Simulation summary

With r2SCAN+rVV10, we obtain for Cs2CuNbSe4 in Fddd an electrons per atom (filled shells, Cs 5p) of 6.0, a band centre from the valence band top (filled shells, Cs 5p) of -8.16 eV, an electrons per atom (filled shells, Cu 3d) of 9.7, a band centre from the valence band top (filled shells, Cu 3d) of -1.84 eV, an electrons per atom (filled shells, Nb 4d) of 4.0 and an electrons per atom (filled shells, Se 4p) of 4.7.
With DFT (r2SCAN), we obtain for GaO8Sb2Tl in Cmmm an electrons per atom (filled shells, Ga 4p) of 0.7, a band centre from the valence band top (filled shells, Ga 4p) of -3.94 eV, an electrons per atom (filled shells, Sb 5s) of 0.7, a band centre from the valence band top (filled shells, Sb 5s) of -8.35 eV, an electrons per atom (filled shells, Sb 5p) of 1.1 and a band centre from the valence band top (filled shells, Sb 5p) of -4.75 eV.
With DFT (r2SCAN), we obtain for Au5Cs8H in I-4 an electrons per atom (filled shells, Cs 5p) of 6.0, a band centre from the Fermi level (filled shells, Cs 5p) of -10.85 eV, an electrons per atom (filled shells, Au 5d) of 9.9, a band centre from the Fermi level (filled shells, Au 5d) of -4.32 eV, an electrons per atom (filled shells, H 1s) of 1.6 and a band centre from the Fermi level (filled shells, H 1s) of -2.76 eV.
Calculations on GaRh6Ti5 in Immm with DFT (r2SCAN) yield an electrons per atom (filled shells, Ga 4p) of 2.4 and a band centre from the Fermi level (filled shells, Ga 4p) of -3.84 eV.
With DFT (r2SCAN), we obtain for BaPtZn in Pnma an electrons per atom (filled shells, Ba 5p) of 6.0, a band centre from the Fermi level (filled shells, Ba 5p) of -13.79 eV, an electrons per atom (filled shells, Pt 5d) of 9.5, a band centre from the Fermi level (filled shells, Pt 5d) of -2.89 eV, an electrons per atom (filled shells, Zn 3d) of 10 and a band centre from the Fermi level (filled shells, Zn 3d) of -7.35 eV.
With r2SCAN+U+rVV10, we obtain for C7H9CoNO7 in P-1 an electrons per atom (filled shells, C 2p) of 2.4, a band centre from the valence band top (filled shells, C 2p) of -5.47 eV, an electrons per atom (filled shells, O 2p) of 4.9 and a band centre from the valence band top (filled shells, O 2p) of -4.07 eV.
Calculations on Ru5Si3 in Pbam with DFT (r2SCAN) yield an electrons per atom (filled shells, Ru 4d) of 7.4, a band centre from the Fermi level (filled shells, Ru 4d) of -2.77 eV, an electrons per atom (filled shells, Si 3p) of 2.6 and a band centre from the Fermi level (filled shells, Si 3p) of -4.56 eV.
With DFT (r2SCAN), we obtain for MoNiPt2 in Pmmn an electrons per atom (filled shells, Mo 4d) of 5.2, a band centre from the Fermi level (filled shells, Mo 4d) of -3.48 eV, an electrons per atom (filled shells, Ni 3d) of 8.8, a band centre from the Fermi level (filled shells, Ni 3d) of -1.89 eV, an electrons per atom (filled shells, Pt 5d) of 8.8 and a band centre from the Fermi level (filled shells, Pt 5d) of -4.35 eV.
With DFT (r2SCAN), we obtain for Ca2Cs3F9Hg in P-3m1 an electrons per atom (filled shells, Cs 5p) of 5.9, a band centre from the valence band top (filled shells, Cs 5p) of -5.18 eV, an electrons per atom (filled shells, Hg 5d) of 9.9, a band centre from the valence band top (filled shells, Hg 5d) of -3.37 eV, an electrons per atom (filled shells, F 2p) of 5.8 and a band centre from the valence band top (filled shells, F 2p) of -1.49 eV.
With DFT (r2SCAN), we obtain for AlIn2Ir2PdZr3 in Amm2 an electrons per atom (filled shells, Zr 4d) of 3.0, a band centre from the Fermi level (filled shells, Zr 4d) of -2.53 eV, an electrons per atom (filled shells, Ir 5d) of 8.0, a band centre from the Fermi level (filled shells, Ir 5d) of -3.03 eV, an electrons per atom (filled shells, Pd 4d) of 9.3 and a band centre from the Fermi level (filled shells, Pd 4d) of -3.80 eV.
Calculations on BiMg5 in Cmmm with DFT (r2SCAN) yield an electrons per atom (filled shells, Bi 6s) of 1.9, a band centre from the Fermi level (filled shells, Bi 6s) of -11.50 eV, an electrons per atom (filled shells, Bi 6p) of 4.6 and a band centre from the Fermi level (filled shells, Bi 6p) of -3.29 eV.
Calculations on O4Se3Sm4 in Amm2 with DFT (r2SCAN) yield an electrons per atom (filled shells, Sm 5d) of 1.4, a band centre from the valence band top (filled shells, Sm 5d) of -3.51 eV, an electrons per atom (filled shells, O 2p) of 4.9, a band centre from the valence band top (filled shells, O 2p) of -3.29 eV, an electrons per atom (filled shells, Se 4p) of 4.5 and a band centre from the valence band top (filled shells, Se 4p) of -2.34 eV.
Calculations on GaNi2Ti in P6_3/mmc with DFT (r2SCAN) yield an electrons per atom (filled shells, Ni 3d) of 8.8, a band centre from the Fermi level (filled shells, Ni 3d) of -2.38 eV, an electrons per atom (filled shells, Ti 3d) of 2.9, a band centre from the Fermi level (filled shells, Ti 3d) of -2.50 eV, an electrons per atom (filled shells, Ga 4s) of 1.3 and a band centre from the Fermi level (filled shells, Ga 4s) of -7.52 eV.
With r2SCAN+U, we obtain for LaCoF7 in P21/c an electrons per atom (filled shells, La 5d) of 0.8, a band centre from the valence band top (filled shells, La 5d) of -2.40 eV, an electrons per atom (filled shells, La 4f) of 0.2, a band centre from the valence band top (filled shells, La 4f) of -1.57 eV, an electrons per atom (filled shells, Co 3d) of 6.6 and a band centre from the valence band top (filled shells, Co 3d) of -3.49 eV.
Calculations on Mn3VSb2(PO4)6 in R3 with r2SCAN+U yield an electrons per atom (filled shells, Mn 3d) of 5.0, a band centre from the valence band top (filled shells, Mn 3d) of -3.08 eV, an electrons per atom (filled shells, V 3d) of 2.9, a band centre from the valence band top (filled shells, V 3d) of -3.95 eV, an electrons per atom (filled shells, Sb 5s) of 1.7 and a band centre from the valence band top (filled shells, Sb 5s) of -7.47 eV.
With DFT (r2SCAN), we obtain for FePd6Zn5 in C2/m an electrons per atom (filled shells, Fe 3d) of 6.5, a band centre from the Fermi level (filled shells, Fe 3d) of -3.57 eV, an electrons per atom (filled shells, Pd 4d) of 9.5, a band centre from the Fermi level (filled shells, Pd 4d) of -3.41 eV, an electrons per atom (filled shells, Zn 3d) of 10 and a band centre from the Fermi level (filled shells, Zn 3d) of -7.50 eV.